Calculated properties

crystal & functional & remark & electron barrier [eV] & hole barrier [eV] \\
\hline
Im$\bar{3}$m Mo(100) on top of Ia$\bar{3}$ Lu$_{2}$O$_{3}$(100) & r2SCAN+rVV10 with HSE06 band edges & this method failed a lab check: a barrier's change between two metals on one substrate & 1.45 & 4.26 \\